First-principles data

Nb2Ni(101) (P4_2/mnm) by r2SCAN meta-GGA → surface energy 2.49 J/m²
hcp Ho (P63/mmc), (0001) surface, ending in Ho over Ho by r2SCAN meta-GGA → surface energy 1.05 J/m²
MnFe7(100) (Cmmm), 5.6 Å film by MACE-MPA-0 (machine-learned potential) → surface energy 2.56 J/m²
LaCu2(10-10) (P6/mmm), outermost layer Cu, subsurface La by r2SCAN meta-GGA → surface energy 1.29 J/m²
ZnTe(100) (P4_2/mnm), 7.4 Å film by DFT-LDA (remark: doubtful: it includes the strain energy of another functional's geometry) → surface energy 0.17 J/m²; vs measured: ZnTe (F-43m): surface energy 0.56 J/m² ((110) face, fracture energy, fracture experiments)
V7Fe6(10-11) (R-3m), 4.0 Å film by r2SCAN meta-GGA (remark: doubtful) → surface energy 2.68 J/m²
CaAlRhO4 (Pnma), (100) surface by r2SCAN meta-GGA → surface energy 1.58 J/m²
Y3PtZn3Si2(10-10) (P-62m), 11.7 Å film by r2SCAN+D3(BJ)-ATM → surface energy 1.63 J/m²
BaCuAs(001) (P2_13), 6.6 Å film by DFT (PBEsol) → surface energy 0.68 J/m²
MgHgCd2S4(101) (I-42m) by r2SCAN+rVV10 → surface energy 0.72 J/m²
ZrNiZn4(001) (Pmma), no spin by r2SCAN meta-GGA → surface energy 1.52 J/m²
Hf3SiO8 (I-42m), (112) surface by r2SCAN meta-GGA → surface energy 1.66 J/m²
GdCoC(100) (P4_2/mmc), outermost layer a half-occupied layer of Gd2C, subsurface Co2C by r2SCAN meta-GGA → surface energy 2.27 J/m²
CuZn3InS5 (P1), (01-1) surface by r2SCAN+rVV10 → surface energy 0.56 J/m²
CoCuSn6(10-10) (R-3), 8.8 Å film by r2SCAN meta-GGA → surface energy 0.53 J/m²
In2Ga3PSb4(11-20) (R3m), 8.7 Å film by r2SCAN meta-GGA → surface energy 0.38 J/m²